Computed values

According to PBEsol+DMFT, Ti6Si2BC (space group C2/m) (+1% biaxial strain in the (001) plane) has an electronic heat capacity coefficient γ of 18.47 mJ/(mol K²).
At the PBEsol+DMFT level, W5Ru3 (space group Cmmm) shows an electronic heat capacity coefficient γ of 10.888 mJ/(mol K²).
According to PBEsol+DMFT, ordered CoGa0.5Al0.5 (space group Fm-3m) has an electronic heat capacity coefficient γ of 2.686 mJ/(mol K²).
At the PBEsol+DMFT level, MoRu4Co3 (space group Cmm2) (at 1.5 GPa) shows an electronic heat capacity coefficient γ of 33.864 mJ/(mol K²).
According to PBEsol+DMFT, Nd2Ni2Ga (space group Immm) has an electronic heat capacity coefficient γ of 10.220 mJ/(mol K²).
At the PBEsol+DMFT level, CoPt2Cu3 (space group Pmmm) shows an electronic heat capacity coefficient γ of 45.540 mJ/(mol K²).
At the PBEsol+DMFT level, SrPdAuGe2 (space group F222) shows an electronic heat capacity coefficient γ of 5.215 mJ/(mol K²).
At the PBEsol+DMFT level, the IrPdZnSn (100) surface (space group I-4m2) (6.2 Å film) shows an electronic heat capacity coefficient γ of 4.152 mJ/(mol K²).